## Mo2PtC (P-3m1)
DFT (r2SCAN) results
states at Fermi level with spin-orbit coupling: 0.73 per eV per atom

## orthorhombic beryllium silicon nitride (Pna21)
DFT (r2SCAN) results
elastic constant (C44): 168 GPa
elastic constant (C55): 160 GPa
elastic constant (C66): 195 GPa

## tetragonal Ca2Pd7ZnP3 (I-4m2)
DFT (r2SCAN) results
bulk modulus: 129 GPa

## DyYbHf (P312)
DFT (r2SCAN) results
volume: 29.9 Å³ per atom